First-principles data

* Cu5 Mo2 Rh1 (space group Amm2, no. 38): PET-OMat-S (machine-learned potential) cell volume (Z = 2) 211.6 Å³
* Ca2 O6 Sn1 Ti1 (space group P4/mmm, no. 123): rigid-ion Morse (force field) cell volume V (Z = 1) 121.5 Å³
* In2 Ni3 Sn1 (space group P6/mmm, no. 191): DFT-HSE06 cell volume (Z = 1) 101.5 Å³, volume per atom 16.92 Å³
* Ca1 La1 Pd1 Zn2 (space group C2, no. 5): AM05 unit cell volume 215.9 Å³, number of atoms in the cell 10, volume per atom 21.59 Å³
* Cu1 In1 Ni1 (space group P3m1, no. 156): PW91 volume of the unit cell 46.49 Å³, number of formula units Z 1, volume per atom 15.50 Å³
* ZrTi3Si4 (space group Pmmm): DFT-PBE cell volume 124.6 Å³, number of formula units Z 1, volume per atom 15.57 Å³
* Be1 Rb1 S3 Sc1 (space group Cmcm, no. 63): DFT-r2SCAN conventional cell volume 537.8 Å³, number of formula units Z 4
* F2 N2 Zn1 (space group P-3m1, no. 164): r2SCAN+rVV10 volume of the conventional unit cell 67.95 Å³, number of atoms in the cell 5, volume per atom 13.59 Å³
* CrP (chromium(III) phosphide) (space group P63/mmc, no. 194): MACE-MPA-0 (machine-learned potential) volume of the unit cell (Z = 2) 49.72 Å³
* Li2PbSnF6 (space group R3m): DFT-r2SCAN unit cell volume (hexagonal axes, 30 atoms) 384.0 Å³, volume per atom 12.80 Å³
* SnZn2SeTe2 (space group Cm): MACE-MPA-0 (machine-learned potential) unit-cell volume (Z = 4) 753.1 Å³
* Co1 Pd1 Ti4 (space group P4/mmm, no. 123): DFT-PBEsol unit cell volume 87.82 Å³, number of atoms in the cell 6
* Hg1 S1 Se1 Zn1 (space group P3m1, no. 156): DFT-PBE conventional cell volume (4 atoms) 100.9 Å³, volume per atom 25.23 Å³
* LiMg2GeP3 (space group Cc): DFT-r2SCAN unit cell volume (28 atoms) 576.5 Å³
* joséite-B (Bi4Te2S): optB86b-vdW unit cell volume (hexagonal axes, 21 atoms) 681.7 Å³
* Fe1 Rh1 Ti4 (space group P4/mmm, no. 123): PET-OMat-S (machine-learned potential) unit cell volume 88.80 Å³, number of atoms in the cell 6, volume per atom 14.80 Å³
* VO2F (vanadium dioxide fluoride) (space group C2, no. 5): DFT-r2SCAN unit-cell volume 374.1 Å³, number of formula units Z 8
* SiO2 (silicon(IV) oxide) (space group P6522, no. 179): DFT-r2SCAN conventional cell volume 323.6 Å³, number of atoms in the cell 18
* diamond-cubic germanium: CHGNet 0.3.0 (machine-learned potential) conventional cell volume (8 atoms) 190.9 Å³, volume per atom 23.87 Å³
* Mo1 Nb1 S3 Se1 (space group P3m1, no. 156): DFT (LDA) unit cell volume 109.3 Å³, number of formula units Z 1, volume per atom 18.21 Å³
* Ba4Ca4GaSn3 (space group P1): DFT-r2SCAN cell volume V (12 atoms) 467.2 Å³
* C2 Si1 Zr1 (space group Cm, no. 8): DFT-PBE unit cell volume 491.0 Å³, number of formula units Z 10
* Ga2 Mg1 Pt2 (space group P-3m1, no. 164): DFT-r2SCAN unit cell volume (Z = 1) 84.35 Å³
* Cl2 Cu2 I2 Zn1 (space group Cmm2, no. 35): MS-B86bl unit cell volume (14 atoms) 387.4 Å³